We ran PBEsol+DMFT at 600 K with a fixed double counting, paramagnetic on GaMn2 (I4/mmm) and found that its paramagnet's gap by DMFT is 0.0 eV, its largest instantaneous local moment along one axis by DMFT is 3.47 μB and its lasting local moment by DMFT is 3.25 μB. Experiment gives GaMn2 (tetragonal DO22, I4/mmm) a band gap of 0 eV (a metal, no gap).
When Ga6Co5Fe (Immm) is calculated with r²SCAN+DMFT at 600 K with a fixed double counting, paramagnetic, the paramagnet's gap by DMFT is 0.0 eV, the mass enhancement by DMFT is 1.46, the electronic heat capacity coefficient γ by DMFT, per formula unit is 15.3 mJ/(mol K²), the instantaneous local moment by DMFT is 1.735 μB and the lasting local moment by DMFT is 0.29 μB.